Simulation summary

With PBEsol, we obtain for SnZnZr4C2 (space group #187) a unit cell volume of 137.0 Å³ and a number of atoms in the cell of 8.
With PBEsol, we obtain for Nb2PdSi2 (space group Immm) a unit cell volume of 150.0 Å³, a number of atoms in the cell of 10 and a volume per atom of 15.00 Å³.
Calculations on W2Mo2Si7Ge (space group I4mm) with r2SCAN yield a unit cell volume (24 atoms) of 326.2 Å³.
Calculations on LuGdSb2 (space group #166) with r2SCAN+rVV10 yield a unit cell volume (hexagonal axes, 12 atoms) of 347.3 Å³.
Calculations on W2YCsO8 (space group #164) with PBEsol yield a unit cell volume of 255.1 Å³ and a number of formula units Z of 1.
With r2SCAN, we obtain for BiVZr2 (space group #140) a unit cell volume of 697.3 Å³ and a number of formula units Z of 8.
With r2SCAN+U, we obtain for FeBa2O3 (space group #164) a unit cell volume (Z = 1) of 100.1 Å³.
Calculations on Tl (space group Im-3m) with PET-MAD-S 1.6 (machine-learned potential) yield a unit cell volume (2 atoms) of 61.07 Å³ and a volume per atom of 30.54 Å³.
Calculations on Al6PdSc2 (space group #164) with r2SCAN yield a unit cell volume (Z = 1) of 158.0 Å³.
With r2SCAN, we obtain for CaSc4B4ON2 (space group P3m1) a unit cell volume of 265.7 Å³ and a number of atoms in the cell of 24.
With PBE, we obtain for trigonal cesium bismuth bromide a unit cell volume (Z = 1) of 589.9 Å³.
With PBE+D2, we obtain for simple cubic tin a unit cell volume (1 atom) of 27.23 Å³ and a volume per atom of 27.23 Å³.